Calculated properties

Na3Li3TePo2 (Imm2) by PBEsol+D3(BJ) -> cell volume 491.5 Å³, number of atoms in the cell 18
AlIBr4Cl4 (#1) by rev-vdW-DF2 -> volume of the conventional unit cell 327.3 Å³, number of atoms in the cell 10
OsMn2TbB4 (#63) by DFT-PBE -> unit cell volume (32 atoms) 333.4 Å³
RbF3 (#166) by DFT-r2SCAN -> volume of the unit cell (hexagonal axes) 197.9 Å³, number of atoms in the cell 12